Calculated properties

1. AcPdSb (F$\bar{4}$3m): r²SCAN mass that the first step gives off as Sb 11.7 %